Q: What does DFT-r2SCAN give for tetragonal VNdAsO (P4/nmm)?
A: The density is 6.55 g cm⁻³, the energy relative to competing phases is 28 meV per atom and the DOS at EF is 0.38 per eV per atom.